Computed values

- Sc3S2 (R-3c): r2SCAN CIE 1976 lightness 71, colour parameter a* 0.00, CIE b* 3, metric chroma C*ab 3
- CrO2 (Pnma): r2SCAN+U CIE 1976 lightness 40, colour parameter a* 18, CIE b* -5, metric chroma C*ab 18
- Ba2CaAlSn2 (Ibam): r2SCAN CIE 1976 lightness 75, colour parameter a* -1, CIE b* 0.00, metric chroma C*ab 1
- RhPd₂Al₃ (P4/mmm): r2SCAN CIE 1976 lightness 75, colour parameter a* 5, CIE b* 26, metric chroma C*ab 26
- BiSn₂S₄ (R3̄m): r2SCAN+rVV10 CIE 1976 lightness 73, colour parameter a* -4, CIE b* 0.00, metric chroma C*ab 4
- Sc₂MgAg₂Au₂In (P4̄m2): r2SCAN CIE 1976 lightness 74, colour parameter a* 6, CIE b* 7, metric chroma C*ab 9
- Ca₄AuGa (C2/c): r2SCAN CIE 1976 lightness 85, colour parameter a* -1, CIE b* 4, metric chroma C*ab 4
- SrMgAgZn (R3m): r2SCAN CIE 1976 lightness 85, colour parameter a* -5, CIE b* 17, metric chroma C*ab 17
- Sc₅PTe₄ (R3̄m): r2SCAN CIE 1976 lightness 56, colour parameter a* -3, CIE b* -7, metric chroma C*ab 8
- Pd₉SnSb₂ (P4/mmm): r2SCAN CIE 1976 lightness 85, colour parameter a* 1, CIE b* 3, metric chroma C*ab 3
- Y₄GeSbTe₂ (P2/m): r2SCAN+rVV10 CIE 1976 lightness 67, colour parameter a* -1, CIE b* 5, metric chroma C*ab 5
- TaNbC₂ (R3̄m): r2SCAN CIE 1976 lightness 75, colour parameter a* 5, CIE b* 20, metric chroma C*ab 21